## amorphous Si₀.₇₉B₀.₁N₀.₁₁ (ρ = 2.330 g/cm³)
r2SCAN+rVV10 results
remark: a learned potential made the glass
hydrostatic pressure: -1.0 GPa